Calculated properties

GaIn$_5$N$_6$ (P3m1, #156), under biaxial strain of -1.5% in the (11-20) plane | PBE | length of lattice vector a: 3.496 Å | cell parameter along the c axis: 16.91 Å | mass per unit volume: 6.660 g cm⁻³ | mean nearest-neighbour distance: 2.112 Å | shortest bond length from In to its first coordination sphere: 2.149 Å | longest center-to-vertex distance in the In coordination polyhedron: 2.189 Å
KCaBi (P63/mmc) | r2SCAN+rVV10 | magnetic moment: 0.0 μB per atom
CsTlF3 (Fm-3m) | G0W0@r2SCAN (with r2SCAN's spin-orbit coupling added) | theoretical direct bandgap E$_g$,dir (G0W0 with SOC): 5.37 eV | theoretical difference between the direct and fundamental band gaps (G0W0+SOC): 0.63 eV
CaNiO$_2$ (R-3m, #166) | r2SCAN+U | magnetic moment: 0.0 μB per atom